Calculated properties

When Ag5Zr (space group P4/mmm) is calculated with r²SCAN, the bulk modulus is 102 GPa.

When AsInSeZn (space group R3m) is calculated with r2SCAN+rVV10, the bulk modulus is 61 GPa.

We ran vdW-DF2 on CdGaSbSe (space group R3m) and found that its bulk modulus is 35 GPa.

We ran r²SCAN on Mo2Nb2Ta (space group Cmcm) and found that its bulk modulus is 217 GPa.

When K2O12P4Zn (space group Cc) is calculated with r²SCAN, the bulk modulus is 42 GPa.

We ran GGA-PBEsol on GeSn10C (space group P3m1) and found that its bulk modulus is 46 GPa.

When Fe4Ni3PtSi16 (space group P4/mmm) is calculated with GGA-PBEsol, the bulk modulus is 184 GPa.

We ran r²SCAN on CaSc4B4ON2 (space group P3m1) and found that its bulk modulus is 184 GPa.